compound	symmetry	theory	result
PtUSi	Pnma	DFT-PBE	volume of the unit cell 224.0 Å³; number of formula units Z 4; volume per atom 18.67 Å³
MoPt6Zn	P4/mmm	MACE-MPA-0 (machine-learned potential)	unit cell volume (Z = 1) 122.9 Å³; volume per atom 15.36 Å³
Y2NH2	P-3m1	r2SCAN+D4	unit-cell volume (Z = 1) 62.85 Å³
NiMoTi2	P4/mmm	SCAN+rVV10	cell volume V (4 atoms) 57.57 Å³
WCl6	R-3	vdW-DF-C09	unit-cell volume (hexagonal axes) 491.7 Å³; number of atoms in the cell 21
Ta2Mn5AlB2	P4/mbm	DFT (r2SCAN)	unit cell volume (20 atoms) 232.8 Å³
PbLa2O4	Fd-3m	MACE-MPA-0 (machine-learned potential)	volume of the conventional unit cell (Z = 8) 1117 Å³
Ni5SiO8	C2/m	r2SCAN+U	cell volume V 270.5 Å³; number of atoms in the cell 28
CdSe	R3m	Stillinger-Weber (force field)	cell volume (hexagonal axes) 830.4 Å³; number of formula units Z 15; volume per atom 27.68 Å³
InMgLiO3	Imm2	DFT-PBEsol	unit-cell volume 123.0 Å³; number of atoms in the cell 12
Cu6MgAl	P-6m2	DFT (r2SCAN)	unit cell volume (Z = 1) 99.51 Å³; volume per atom 12.44 Å³
NiCu3Ag2	P-3m1	PET-OMat-S (machine-learned potential)	conventional cell volume (Z = 1) 82.46 Å³
ordered Ge0.8Sn0.2	I-4m2	MS2	volume of the conventional unit cell 504.0 Å³; number of atoms in the cell 20
ScRb2F5	P4/mmm	DFT (r2SCAN)	cell volume (Z = 1) 162.5 Å³
LaScPt	P4/nmm	r2SCAN+rVV10	unit-cell volume 147.5 Å³; number of atoms in the cell 6; volume per atom 24.58 Å³
CoCuGa2	I-4m2	HSE12s	unit-cell volume 99.72 Å³; number of atoms in the cell 8; volume per atom 12.47 Å³
Cr3Ge2	P-6m2	DFT (r2SCAN)	unit cell volume 68.40 Å³; number of formula units Z 1
Na2Ta2SeS3	P3m1	DFT (r2SCAN)	conventional cell volume 146.1 Å³; number of formula units Z 1
W3O5Se4	Amm2	DFT (LDA)	conventional cell volume (24 atoms) 503.9 Å³
rock-salt MgSe	Fm-3m	DFT (r2SCAN)	volume of the unit cell (Z = 4) 163.9 Å³
SiGe	P3m1	DFT-PBEsol	unit cell volume 127.8 Å³; number of formula units Z 3; volume per atom 21.31 Å³
BeCdGe2P4	I-4	hybrid DFT (HSE06)	unit cell volume (16 atoms) 317.5 Å³; volume per atom 19.84 Å³
Ta3Nb2W	Cmmm	PET-OMAD-S (machine-learned potential)	unit cell volume 207.0 Å³; number of formula units Z 2
Ta4Ni3	P6/mmm	OFR2	cell volume V (Z = 1) 100.8 Å³